Calculated properties

Compound & Symmetry & Method & Cell volume V (12 atoms) [Å³] \\
\hline
Ga3PAs2 & P3m1 & DFT-LDA & 256.1 \\